| Formula | Space group | Method | Volume of the conventional unit cell (4 atoms) [Å³] |
|---|---|---|---|
| hexagonal MnZnTe₂ | P6̄m2, #187 | MACE-MPA-0 (machine-learned potential) | 119.3 |